DFT results

Calculations on monoclinic C1 Ge1 Si1 Sn1 in C2 with PBEsol (remark: doubtful: it relaxed to a cell whose proportions differ from the given one's by over 8%) yield a cell volume V of 284.4 Å³ and a number of atoms in the cell of 16.